Calculated properties

We ran GGA-PBEsol on Cs3RbBr4 [Im-3m] and found that its conventional cell volume is 598.0 Å³ and its number of formula units Z is 2.

When cubic Na3AsSe3 [P2_13, no. 198] is calculated with r2SCAN+rVV10, the conventional cell volume (28 atoms) is 680.1 Å³.

When rock salt germanium monoselenide [Fm-3m, no. 225] is calculated with LDA, the conventional cell volume (Z = 4) is 167.1 Å³.

We ran PET-MAD-S 1.6 (machine-learned potential) on monoclinic CaZnF5 [C2/c, no. 15] and found that its conventional cell volume is 397.8 Å³ and its number of atoms in the cell is 28.

We ran r²SCAN on cubic ordered Ga1.5Al0.5O3 [Ia-3, no. 206] and found that its conventional cell volume is 772.0 Å³ and its number of atoms in the cell is 80.

We ran r²SCAN on orthorhombic Ca4OSe3 [Pmn2_1, no. 31] and found that its conventional cell volume is 445.6 Å³ and its number of formula units Z is 2.

We ran PBE+D3(BJ) on monoclinic Sb4As3I3 [C2/m, no. 12] and found that its conventional cell volume is 592.4 Å³, its number of atoms in the cell is 20 and its volume per atom is 29.62 Å³.

We ran r²SCAN on tetragonal Cs2HgGeSe4 [I-42m, no. 121] and found that its conventional cell volume (16 atoms) is 531.5 Å³.

When CaF2-type cobalt disilicide is calculated with MACE-MPA-0 (machine-learned potential), the conventional cell volume (Z = 4) is 155.6 Å³.

When wurtzite zinc telluride [P6_3mc, no. 186] is calculated with CHGNet 0.3.0 (machine-learned potential), the conventional cell volume is 118.6 Å³ and the number of formula units Z is 2.

When cubic Nb2WMo [F-43m, no. 216] is calculated with r²SCAN, the conventional cell volume is 266.9 Å³ and the number of formula units Z is 4.

We ran GGA-PBEsol on tetragonal BaSrSn2N4 [I-4, no. 82] and found that its conventional cell volume is 279.7 Å³, its number of atoms in the cell is 16 and its volume per atom is 17.48 Å³.

We ran optB88-vdW on B11 TiAg and found that its conventional cell volume (Z = 2) is 68.94 Å³.

When orthorhombic LiInMn2Sn2 [Imma, no. 74] is calculated with MACE-MPA-0 (machine-learned potential), the conventional cell volume is 496.7 Å³ and the number of atoms in the cell is 24.

When tetragonal PbCuOSe [P4/nmm, no. 129] is calculated with GGA-PBEsol, the conventional cell volume (8 atoms) is 150.9 Å³.

We ran r²SCAN on LuW2C3 [P63/mmc] and found that its conventional cell volume is 135.7 Å³ and its number of formula units Z is 2.

When tetragonal YZr2Ni [P4mm, no. 99] is calculated with MS-PBEl, the conventional cell volume is 87.22 Å³ and the number of formula units Z is 1.

When Pd4Cu2InSn [Cmmm] is calculated with SevenNet-0 (machine-learned potential), the conventional cell volume is 251.0 Å³, the number of formula units Z is 2 and the volume per atom is 15.69 Å³.

We ran rev-vdW-DF2 on trigonal ordered Mo2Se0.5S0.5 [P-3m1, no. 164] and found that its conventional cell volume (12 atoms) is 194.0 Å³ and its volume per atom is 16.17 Å³.

When Y5HfN6 [C2/m] is calculated with r²SCAN, the conventional cell volume (Z = 2) is 335.9 Å³.

When rhombohedral Au3InGa7 [R-3c, no. 167] is calculated with r²SCAN, the conventional cell volume (hexagonal axes) is 1243 Å³ and the number of formula units Z is 6.

When tetragonal Sc2PdCu2 [I4/mmm, no. 139] is calculated with SevenNet-l3i5 (machine-learned potential), the conventional cell volume (Z = 2) is 164.3 Å³ and the volume per atom is 16.43 Å³.

When YScN2 [R-3m] is calculated with GGA-PBE, the conventional cell volume (hexagonal axes) is 157.9 Å³, the number of atoms in the cell is 12 and the volume per atom is 13.16 Å³.

We ran TPSS on rhombohedral BaPdAgCd [R3m, no. 160] and found that its conventional cell volume (hexagonal axes) is 321.3 Å³, its number of formula units Z is 3 and its volume per atom is 26.77 Å³.

When monoclinic Ta6V8Ge3C10As3 [Pm, no. 6] is calculated with r²SCAN, the conventional cell volume (Z = 1) is 363.0 Å³ and the volume per atom is 12.10 Å³.

We ran r2SCAN+D3(BJ) on trigonal ZrMo3S6Te2 [P3m1, no. 156] and found that its conventional cell volume is 247.0 Å³ and its number of formula units Z is 1.

We ran TM on cubic Sr3InO [Pm-3m, no. 221] and found that its conventional cell volume (5 atoms) is 139.4 Å³.

We ran r²SCAN on cubic MgIn [Pm-3m, no. 221] and found that its conventional cell volume (Z = 1) is 45.64 Å³.

When tetragonal InRu2O6 [P4_2/mnm, no. 136] is calculated with r²SCAN, the conventional cell volume (18 atoms) is 203.0 Å³ and the volume per atom is 11.28 Å³.

When monoclinic KNbSI4 [C2, no. 5] is calculated with HSE06, the conventional cell volume is 576.9 Å³ and the number of atoms in the cell is 14.

When B2 RhGa [Pm-3m, no. 221] is calculated with GGA-PBEsol, the conventional cell volume (Z = 1) is 26.90 Å³ and the volume per atom is 13.45 Å³.

When La5BiAs4 [R-3m] is calculated with r2SCAN+rVV10, the conventional cell volume (hexagonal axes, 30 atoms) is 921.0 Å³.